Calculated properties

(GeSi)(Si) (thickness 1.52 um, dopant conc. 2E+15 cm-3); PBE bands matched to HSE06, with golden-rule ionisation and PBE phonon scattering in an energy-diffusion equation; field at which the hole impact ionization coefficient reaches 10⁴ cm⁻¹ 0.329 MV/cm